Simulation summary

* Im-3m Na(110) on Pm-3m LaZn(110), fit 2: r²SCAN+rVV10 work of separation 0.777 J/m², shortest distance across 3.26 Å, contact potential -0.386 eV
* Cs2ZnO2 (space group I4/mmm): r²SCAN+rVV10 formation energy -1.4 eV per atom